Calculated properties

formula & space group & theory & result \\
\hline
Ni2RhPd & P4/mmm & r2SCAN + SOC & orbital moments (spins along c, Ni) 0.068 μB; orbital moments (spins along a, Ni) 0.058 μB \\
TaVMn2Fe2Ge2 & P-4m2 & r2SCAN + SOC & orbital moments (spins along c, Ta) 0.000 μB; orbital moments (spins along c, V) -0.016 μB; orbital moments (spins along c, Fe) 0.057 μB; orbital moments (spins along a, Ta) -0.044 μB; orbital moments (spins along a, V) -0.029 μB \\
HfMn2Se6 & C2/m, monoclinic & r2SCAN + SOC & orbital moments (spins along c, Mn) 0.027 μB \\
FeIr & Pm-3m & r2SCAN + SOC & orbital moments (spins along [1 0 −1], Fe) 0.079 μB; orbital moments (spins along [101], Fe) 0.079 μB \\
CoMnTi2 & Fm-3m, cubic & r2SCAN + SOC & orbital moments (spins along c, Mn) -0.003 μB; orbital moments (spins along a, Mn) 0.000 μB \\
AcCrO6Po & P-31c, trigonal & r2SCAN + SOC & orbital moments (spins along [0.07 0 1], Cr) -0.030 μB; orbital moments (spins along [120], Cr) -0.034 μB \\
Cl6CrY & C2, monoclinic & r2SCAN + SOC & orbital moments (spins along b, Cr) -0.017 μB \\
InSe8V4 & F-43m, cubic & r2SCAN + SOC & orbital moments (spins along [1 −1 1], V) -0.017 μB; orbital moments (spins along [110], V) -0.021 μB \\